Computed values

monoclinic TaMoReSe6 (space group Cm), 2D sheet, number of layers: 2 | r2SCAN+rVV10 (remark: doubtful) | CBM depth below vacuum 4.30 eV
orthorhombic Ca3Pt4Si4 (space group Immm) | r²SCAN | partial DOS of Ca 3d states at EF per eV and Ca atom 0.32 | partial DOS of Pt 5d states at EF per eV and Pt atom 0.27 | partial DOS of Si 3p states at EF per eV and Si atom 0.56
tetragonal MgCdSn2As4(101) slab (space group I-4), terminated by half a plane of Cd over As and Sn and, on the other side, terminated by half a plane of Cd over As and Mg | r2SCAN+rVV10 | γ_avg 0.82 J m⁻² | mean tensile surface stress averaged over in-plane directions 0.7 N/m
orthorhombic Pd2Au (space group Immm) | r²SCAN | worst-axis ρ0λ 9.81 ×10⁻¹⁶ Ω m² | current spin polarisation P 5 %
monoclinic Pb8S3Se3Te2 (space group Pm), neutral selenium vacancy defect (Vac_Se) (site 1 of 3), calculated in a cell of 32 atoms | HSE (remark: doubtful: the cells may differ in a second way, such as a distortion that only some of them made, so their differences needn't come from the stated change) | theoretical largest energy gap near the Fermi level 0.310 eV | theoretical energy of the lowest unoccupied state relative to the highest occupied state 0.310 eV
orthorhombic Cs2ScInTe4 (space group Fddd) | r2SCAN+rVV10 | average volume per atom 43.3 Å3/atom
InZrF5 (space group C2/c) | HSE | theoretical minimum direct energy gap 4.31 eV | theoretical Eg (with SOC) 4.29 eV
olivine-type Mg2SiS4 (space group Pnma) | r²SCAN | B/G ratio 1.79 | longitudinal speed of sound 6.56 km/s | transverse speed of sound 3.71 km/s | Debye sound velocity vD 4.13 km/s | Debye characteristic temperature 453 K | minimum lattice thermal conductivity 1.1 W m-1 K-1